Task: estimate the r²SCAN result for SC16 GaAs (Pa-3).
Answer: minimum anti-site pair energy 2.07 eV

Q: What does HSE give for trigonal TlZn₂RhSe₄ (P3̄m1, No. 164) (elements: metals)?
A: The minimum anti-site pair energy is 2.40 eV.

Q: What does r²SCAN give for WRu3 (P63/mmc)?
A: The minimum anti-site pair energy is 0.25 eV.

Task: estimate the r²SCAN result for CuPt-ordered Ga2AsP (R3m).
Answer: minimum anti-site pair energy 2.77 eV

Q: What does HSE give for Mg38GeO40 (Cmmm) (elements: metals)?
A: The minimum anti-site pair energy is 0.18 eV.